Rb4Au4Se2TeS (Imm2) was studied in vdW-DF3-opt1, where its cell volume per atom equals 31.7 Å^3/atom.

the BaVOF4 (110) surface (Fdd2) (terminated by OF over F) was studied in r2SCAN+U, where its ESS − EV (filled surface states) equals 0.66 eV and its mean in-plane tensile surface stress equals 0.7 N/m.

Within r²SCAN, CaLa2Ni3Pt6 (R-3m) is found to have a net spin moment of 0.13 μ_B/atom.

β-Ta2H (C222) was studied in r²SCAN, where its CIE L* equals 76, its a* (CIELAB colour) equals -1, its color parameter b* equals 1 and its CIELAB chroma C* equals 1.